Calculated properties

With HSE06+SOC, we obtain for conduction electrons in triclinic Bi1 Cu1 O8 W2 [P-1] a Seebeck coefficient at 300 K (doping 1e+18 per cm³) of -570 μV/K, a Seebeck coefficient at 300 K (doping 1e+19 per cm³) of -374 μV/K, a Seebeck coefficient at 300 K (doping 1e+20 per cm³) of -195 μV/K and a Seebeck coefficient at 300 K (doping 1e+21 per cm³) of -59 μV/K.
Calculations on the Pb self-interstitial (Pb(i)) in rock-salt lead monotelluride [Fm-3m] with r²SCAN+rVV10 with HSE06 band edges (remark: further charges may be stable) yield a zero phonon line (hole capture at charge 0) of 0.88 eV, a relaxation energy (hole capture at charge 0) of 0.21 eV, a mean phonon energy (hole capture at charge 0) of 9 meV, a classical barrier to nonradiative capture (hole capture at charge 0) of 0.56 eV, an emission peak if radiative (hole capture at charge 0) of 0.68 eV and an emission width at 300 K (hole capture at charge 0) of 0.24 eV.
Calculations on Zr6RuPt [I4/mmm] with r2SCAN yield a nearest neighbours (Zr–Pt) of 2.86 Å, a nearest neighbours (Zr–Ru) of 2.86 Å and a nearest neighbours (Zr–Zr) of 3.12 Å.
With r2SCAN, we obtain for Lu2SnSe [R-3m] a lowest optical phonon at the zone centre (negative if imaginary) of 84.67 cm⁻¹.
Calculations on conduction electrons in orthorhombic Au2 Ca1 Se4 Sn1 [I222] with HSE06+SOC yield a Seebeck coefficient at 900 K (doping 1e+18 per cm³) of -587 μV/K, a Seebeck coefficient at 900 K (doping 1e+19 per cm³) of -391 μV/K, a Seebeck coefficient at 900 K (doping 1e+20 per cm³) of -214 μV/K and a Seebeck coefficient at 900 K (doping 1e+21 per cm³) of -95 μV/K.
With PBEsol, we obtain for a film with its surfaces parallel to the (11-20) planes of K1 P1 Zn1 (thickness of about 8 Å, with substitution of the outermost K by Na) a mean distance to the nearest neighbour of 2.523 Å, a height between the outermost atoms of 6.395 Å and a distance from a replaced site to the nearest atom of the rest of the film of 3.113 Å.
Calculations on triclinic C17H14ClNO2 [P-1] with r²SCAN+rVV10 shifted to the HSE06 gap yield a refractive index at long wavelengths of 1.85, an electronic permittivity of 3.41, a refractive index at 589 nm of 1.93, a birefringence at long wavelengths of 0.541, a birefringence at 589 nm of 0.673 and a Abbe number of 12.
Calculations on Rb2Zn2O3 [C2/m] with r²SCAN shifted to the HSE06 gap yield a refractive index at long wavelengths of 1.82, an electronic permittivity of 3.32, a refractive index at 589 nm of 1.87, a birefringence at long wavelengths of 0.046, a birefringence at 589 nm of 0.064 and a Abbe number of 19.
Calculations on lithium strontium hexafluoroaluminate (LiSAF) with r2SCAN yield an electron density of states mass of 0.59 m_e, an effective density of conduction states at 300 K of 1.1e+19 per cm³, a distance to the next conduction band of 1.06 eV, a hole mass of 24 m_e, a hole density of states mass of 32 m_e and an effective density of valence states at 300 K of 4.6e+21 per cm³.
With HSE06, we obtain for a Cu-for-Ga substitution (Cu(Ga)) in gallium monoarsenide (GaAs) a net spin moment (charge 0) of 2 μB, a net spin moment (charge -1) of 1 μB and a net spin moment (charge -2) of 0 μB.
Calculations on Fe3Sn [Pm-3m] (double counting: fixed, bands: pbesol, kelvin: 600) with PBEsol+DMFT at 600 K with a fixed double counting yield a magnetic ions' share of the states at the poorer edge of the gap by DMFT, taken as 0 if there is no gap or a wide band sets it of 0.00 % and a mean lasting moment of the Fe atoms by DMFT of 1.96 μB.
With r2SCAN, we obtain for TiNb5 [Cmmm] a states at the Fermi level of 1.63 per eV per atom.
With r2SCAN, we obtain for C14 Laves phase TiFe2 [P6_3/mmc] a resistivity times mean free path along worst axis of 21.5 ×10⁻¹⁶ Ω m² and a spin polarisation of current of 28 %.
Calculations on HfS2(0001) grown on Ga4GeO8(001) with r²SCAN+rVV10 with HSE06 band edges yield a valence offset (film less substrate) of 2.51 eV and a conduction offset (film less substrate) of 0.106 eV.
With r²SCAN shifted to the HSE06 gap+SOC, we obtain for rhombohedral Bi3 Rb3 S8 Zr1 [R-3m] a refractive index at 589 nm (across c) of 3.54 and a refractive index at 589 nm (along c) of 2.67.
With HSE06, we obtain for rhombohedral Au1 Ca2 Co3 [R-3m] (remark: without LO-TO splitting) a top optical phonon of 240 cm⁻¹.